DFT results

Task: estimate the DFT-r2SCAN result for ZnSe (space group R3m) (at 300 K).
Answer: median mean free path of heat-carrying phonons 110 nm, median v_g (heat carriers) 2.3 km s⁻¹ and median τ of heat-carrying phonons 47 ps

Q: What does r2SCAN+U give for TiGeMoO6 (space group P-31c) (at 600 K)?
A: The median mean free path of heat-carrying phonons is 12 nm, the median v_g (heat carriers) is 3.9 km s⁻¹ and the median τ of heat-carrying phonons is 2.8 ps.

Task: estimate the r2SCAN+rVV10 result for Ca2BrClF2 (space group P4mm) (at 300 K).
Answer: median mean free path of heat-carrying phonons 8.4 nm, median v_g (heat carriers) 2.6 km s⁻¹ and median τ of heat-carrying phonons 3.4 ps

Task: estimate the DFT-r2SCAN result for Zn3Zr3N (space group Fd-3m) (at 300 K).
Answer: median mean free path of heat-carrying phonons 33 nm, median v_g (heat carriers) 2.9 km s⁻¹ and median τ of heat-carrying phonons 12 ps

Task: estimate the DFT-r2SCAN result for GaAgSiS4 (space group I-4) (at 300 K).
Answer: median mean free path of heat-carrying phonons 77 nm, median v_g (heat carriers) 2.2 km s⁻¹ and median τ of heat-carrying phonons 32 ps

Task: estimate the DFT-r2SCAN result for Sr2SmNbO6 (space group P21/c) (at 300 K).
Answer: median mean free path of heat-carrying phonons 16 nm, median v_g (heat carriers) 2.7 km s⁻¹ and median τ of heat-carrying phonons 5.1 ps

Task: estimate the DFT-r2SCAN result for Mg6HfO8 (space group Fm-3m) (at 300 K).
Answer: median mean free path of heat-carrying phonons 52 nm, median v_g (heat carriers) 4.1 km s⁻¹ and median τ of heat-carrying phonons 9.3 ps

Q: What does DFT-r2SCAN give for Bi4Ni4Ti3 (space group I-42m) (at 600 K)?
A: The median mean free path of heat-carrying phonons is 54 nm, the median v_g (heat carriers) is 2.2 km s⁻¹ and the median τ of heat-carrying phonons is 22 ps.